{"compound": "monoclinic Sr3AsP", "space_group": "P21/c, No. 14", "method": "r2SCAN+rVV10", "constant-volume heat capacity at 50 K [J/(mol K)]": 51.0, "constant-volume heat capacity at 100 K [J/(mol K)]": 92.5, "constant-volume heat capacity at 200 K [J/(mol K)]": 115.0, "constant-volume heat capacity at 298 K [J/(mol K)]": 120.0, "constant-volume heat capacity at 600 K [J/(mol K)]": 123.5, "constant-volume heat capacity at 1000 K [J/(mol K)]": 124.5}
{"compound": "orthorhombic magnesium metaborate (MgB2O4)", "space_group": "Pbcn, No. 60", "method": "r2SCAN meta-GGA", "constant-volume heat capacity at 50 K [J/(mol K)]": 11.2, "constant-volume heat capacity at 100 K [J/(mol K)]": 35.0, "constant-volume heat capacity at 200 K [J/(mol K)]": 73.5, "constant-volume heat capacity at 298 K [J/(mol K)]": 99.4, "constant-volume heat capacity at 600 K [J/(mol K)]": 140.7, "constant-volume heat capacity at 1000 K [J/(mol K)]": 159.6}
{"compound": "triclinic FeKH4P4O14", "space_group": "P-1, No. 2", "method": "r2SCAN+U+rVV10", "constant-volume heat capacity at 50 K [J/(mol K)]": 58, "constant-volume heat capacity at 100 K [J/(mol K)]": 137, "constant-volume heat capacity at 200 K [J/(mol K)]": 254, "constant-volume heat capacity at 298 K [J/(mol K)]": 336, "constant-volume heat capacity at 600 K [J/(mol K)]": 470, "constant-volume heat capacity at 1000 K [J/(mol K)]": 535}
{"compound": "orthorhombic TiCrZnS4", "space_group": "Imma, No. 74", "method": "r2SCAN meta-GGA", "constant-volume heat capacity at 50 K [J/(mol K)]": 27.3, "constant-volume heat capacity at 100 K [J/(mol K)]": 78.4, "constant-volume heat capacity at 200 K [J/(mol K)]": 135.8, "constant-volume heat capacity at 298 K [J/(mol K)]": 154.7, "constant-volume heat capacity at 600 K [J/(mol K)]": 169.4, "constant-volume heat capacity at 1000 K [J/(mol K)]": 172.9}
{"compound": "CTAS (calcium tantalum aluminum silicate) (Ca3Al3TaSi2O14)", "method": "r2SCAN meta-GGA", "constant-volume heat capacity at 50 K [J/(mol K)]": 53, "constant-volume heat capacity at 100 K [J/(mol K)]": 154, "constant-volume heat capacity at 200 K [J/(mol K)]": 301, "constant-volume heat capacity at 298 K [J/(mol K)]": 393, "constant-volume heat capacity at 600 K [J/(mol K)]": 511, "constant-volume heat capacity at 1000 K [J/(mol K)]": 547}
{"compound": "monoclinic HgCu2GeSe3S", "space_group": "Cm, No. 8", "method": "r2SCAN meta-GGA", "constant-volume heat capacity at 50 K [J/(mol K)]": 76.0, "constant-volume heat capacity at 100 K [J/(mol K)]": 135.2, "constant-volume heat capacity at 200 K [J/(mol K)]": 177.6, "constant-volume heat capacity at 298 K [J/(mol K)]": 188.8, "constant-volume heat capacity at 600 K [J/(mol K)]": 196.8, "constant-volume heat capacity at 1000 K [J/(mol K)]": 198.4}
{"compound": "MnHf4(PO4)6", "space_group": "R-3", "method": "r2SCAN+U", "constant-volume heat capacity at 50 K [J/(mol K)]": 108, "constant-volume heat capacity at 100 K [J/(mol K)]": 252, "constant-volume heat capacity at 200 K [J/(mol K)]": 452, "constant-volume heat capacity at 298 K [J/(mol K)]": 574, "constant-volume heat capacity at 600 K [J/(mol K)]": 752, "constant-volume heat capacity at 1000 K [J/(mol K)]": 822}
{"compound": "Cu2MnGeTe4", "space_group": "I-42m", "method": "r2SCAN+rVV10", "constant-volume heat capacity at 50 K [J/(mol K)]": 83.2, "constant-volume heat capacity at 100 K [J/(mol K)]": 146.4, "constant-volume heat capacity at 200 K [J/(mol K)]": 183.2, "constant-volume heat capacity at 298 K [J/(mol K)]": 192.0, "constant-volume heat capacity at 600 K [J/(mol K)]": 197.6, "constant-volume heat capacity at 1000 K [J/(mol K)]": 199.2}
{"compound": "orthorhombic TlGeI3", "space_group": "Pnma, No. 62", "method": "r2SCAN+rVV10", "constant-volume heat capacity at 50 K [J/(mol K)]": 90.5, "constant-volume heat capacity at 100 K [J/(mol K)]": 113.5, "constant-volume heat capacity at 200 K [J/(mol K)]": 121.5, "constant-volume heat capacity at 298 K [J/(mol K)]": 123.5, "constant-volume heat capacity at 600 K [J/(mol K)]": 124.5, "constant-volume heat capacity at 1000 K [J/(mol K)]": 124.5}
{"compound": "monoclinic VCsS2", "space_group": "C2/c, No. 15", "method": "r2SCAN+rVV10", "constant-volume heat capacity at 50 K [J/(mol K)]": 36.8, "constant-volume heat capacity at 100 K [J/(mol K)]": 58.4, "constant-volume heat capacity at 200 K [J/(mol K)]": 80.0, "constant-volume heat capacity at 298 K [J/(mol K)]": 89.2, "constant-volume heat capacity at 600 K [J/(mol K)]": 96.8, "constant-volume heat capacity at 1000 K [J/(mol K)]": 98.8}
{"compound": "trigonal antimony tritelluride (Sb2Te3)", "space_group": "P-3m1, No. 164", "experiment": "Sb2Te3 (R-3m): heat capacity 30.767 cal/(mol K) (298 K)", "method": "r2SCAN+rVV10", "constant-volume heat capacity at 50 K [J/(mol K)]": 74.5, "constant-volume heat capacity at 100 K [J/(mol K)]": 107.5, "constant-volume heat capacity at 200 K [J/(mol K)]": 120.0, "constant-volume heat capacity at 298 K [J/(mol K)]": 122.5, "constant-volume heat capacity at 600 K [J/(mol K)]": 124.0, "constant-volume heat capacity at 1000 K [J/(mol K)]": 124.5}
{"compound": "monoclinic ordered Hg0.2Cd0.8O", "space_group": "C2/m, No. 12", "method": "r2SCAN meta-GGA", "constant-volume heat capacity at 50 K [J/(mol K)]": 12.6, "constant-volume heat capacity at 100 K [J/(mol K)]": 26.6, "constant-volume heat capacity at 200 K [J/(mol K)]": 40.2, "constant-volume heat capacity at 298 K [J/(mol K)]": 45.0, "constant-volume heat capacity at 600 K [J/(mol K)]": 48.6, "constant-volume heat capacity at 1000 K [J/(mol K)]": 49.4}
{"compound": "AlB2-type niobium diboride (NbB2)", "experiment": "heat capacity 48 J/(mol K) (hexagonal)", "method": "r2SCAN meta-GGA", "constant-volume heat capacity at 50 K [J/(mol K)]": 3.9, "constant-volume heat capacity at 100 K [J/(mol K)]": 15.0, "constant-volume heat capacity at 200 K [J/(mol K)]": 34.5, "constant-volume heat capacity at 298 K [J/(mol K)]": 48.6, "constant-volume heat capacity at 600 K [J/(mol K)]": 66.0, "constant-volume heat capacity at 1000 K [J/(mol K)]": 71.4}
{"compound": "triclinic lanthanum pyrosilicate (La2Si2O7)", "space_group": "P1, No. 1", "method": "r2SCAN meta-GGA", "constant-volume heat capacity at 50 K [J/(mol K)]": 32, "constant-volume heat capacity at 100 K [J/(mol K)]": 84, "constant-volume heat capacity at 200 K [J/(mol K)]": 152, "constant-volume heat capacity at 298 K [J/(mol K)]": 192, "constant-volume heat capacity at 600 K [J/(mol K)]": 244, "constant-volume heat capacity at 1000 K [J/(mol K)]": 263}
{"compound": "layered perovskite lanthanum dititanate (La2Ti2O7)", "space_group": "P21, No. 4", "method": "r2SCAN meta-GGA", "constant-volume heat capacity at 50 K [J/(mol K)]": 35, "constant-volume heat capacity at 100 K [J/(mol K)]": 90, "constant-volume heat capacity at 200 K [J/(mol K)]": 173, "constant-volume heat capacity at 298 K [J/(mol K)]": 214, "constant-volume heat capacity at 600 K [J/(mol K)]": 256, "constant-volume heat capacity at 1000 K [J/(mol K)]": 267}
{"compound": "orthorhombic Cd2PdSr", "space_group": "Cmcm, No. 63", "method": "r2SCAN meta-GGA", "constant-volume heat capacity at 50 K [J/(mol K)]": 56.0, "constant-volume heat capacity at 100 K [J/(mol K)]": 84.4, "constant-volume heat capacity at 200 K [J/(mol K)]": 95.6, "constant-volume heat capacity at 298 K [J/(mol K)]": 98.0, "constant-volume heat capacity at 600 K [J/(mol K)]": 99.2, "constant-volume heat capacity at 1000 K [J/(mol K)]": 99.6}
{"compound": "hexagonal CoWP2", "space_group": "P63/mmc, No. 194", "method": "r2SCAN meta-GGA", "constant-volume heat capacity at 50 K [J/(mol K)]": 13.6, "constant-volume heat capacity at 100 K [J/(mol K)]": 40.0, "constant-volume heat capacity at 200 K [J/(mol K)]": 73.2, "constant-volume heat capacity at 298 K [J/(mol K)]": 86.0, "constant-volume heat capacity at 600 K [J/(mol K)]": 96.0, "constant-volume heat capacity at 1000 K [J/(mol K)]": 98.4}
{"compound": "Hf2Te", "space_group": "C2/m", "method": "r2SCAN meta-GGA", "constant-volume heat capacity at 50 K [J/(mol K)]": 33.3, "constant-volume heat capacity at 100 K [J/(mol K)]": 58.8, "constant-volume heat capacity at 200 K [J/(mol K)]": 70.2, "constant-volume heat capacity at 298 K [J/(mol K)]": 72.6, "constant-volume heat capacity at 600 K [J/(mol K)]": 74.4, "constant-volume heat capacity at 1000 K [J/(mol K)]": 74.7}
{"compound": "m-zirconium oxide (ZrO2)", "experiment": "heat capacity 56.1 J/(mol K) (baddeleyite, 298 K)", "method": "r2SCAN meta-GGA", "constant-volume heat capacity at 50 K [J/(mol K)]": 5.1, "constant-volume heat capacity at 100 K [J/(mol K)]": 19.2, "constant-volume heat capacity at 200 K [J/(mol K)]": 43.5, "constant-volume heat capacity at 298 K [J/(mol K)]": 56.4, "constant-volume heat capacity at 600 K [J/(mol K)]": 69.3, "constant-volume heat capacity at 1000 K [J/(mol K)]": 72.6}
{"compound": "orthorhombic PdNi2O4", "space_group": "Cmmm, No. 65", "method": "r2SCAN+U", "constant-volume heat capacity at 50 K [J/(mol K)]": 13.3, "constant-volume heat capacity at 100 K [J/(mol K)]": 46.9, "constant-volume heat capacity at 200 K [J/(mol K)]": 102.9, "constant-volume heat capacity at 298 K [J/(mol K)]": 133.0, "constant-volume heat capacity at 600 K [J/(mol K)]": 162.4, "constant-volume heat capacity at 1000 K [J/(mol K)]": 170.1}
{"compound": "monoclinic Zn2VO7P", "space_group": "Cm, No. 8", "method": "r2SCAN meta-GGA", "constant-volume heat capacity at 50 K [J/(mol K)]": 36, "constant-volume heat capacity at 100 K [J/(mol K)]": 87, "constant-volume heat capacity at 200 K [J/(mol K)]": 154, "constant-volume heat capacity at 298 K [J/(mol K)]": 194, "constant-volume heat capacity at 600 K [J/(mol K)]": 244, "constant-volume heat capacity at 1000 K [J/(mol K)]": 262}
{"compound": "cubic Ga4As3N", "space_group": "P-43m, No. 215", "method": "r2SCAN meta-GGA", "constant-volume heat capacity at 50 K [J/(mol K)]": 45.6, "constant-volume heat capacity at 100 K [J/(mol K)]": 103.2, "constant-volume heat capacity at 200 K [J/(mol K)]": 160.0, "constant-volume heat capacity at 298 K [J/(mol K)]": 179.2, "constant-volume heat capacity at 600 K [J/(mol K)]": 193.6, "constant-volume heat capacity at 1000 K [J/(mol K)]": 197.6}
{"compound": "Sr3CoRuO6", "space_group": "C2/c", "method": "r2SCAN+U", "constant-volume heat capacity at 50 K [J/(mol K)]": 41, "constant-volume heat capacity at 100 K [J/(mol K)]": 111, "constant-volume heat capacity at 200 K [J/(mol K)]": 192, "constant-volume heat capacity at 298 K [J/(mol K)]": 228, "constant-volume heat capacity at 600 K [J/(mol K)]": 261, "constant-volume heat capacity at 1000 K [J/(mol K)]": 270}
{"compound": "orthorhombic V2CaO5", "space_group": "Pmmn, No. 59", "method": "r2SCAN+U", "constant-volume heat capacity at 50 K [J/(mol K)]": 16.0, "constant-volume heat capacity at 100 K [J/(mol K)]": 55.2, "constant-volume heat capacity at 200 K [J/(mol K)]": 114.4, "constant-volume heat capacity at 298 K [J/(mol K)]": 146.4, "constant-volume heat capacity at 600 K [J/(mol K)]": 181.6, "constant-volume heat capacity at 1000 K [J/(mol K)]": 192.8}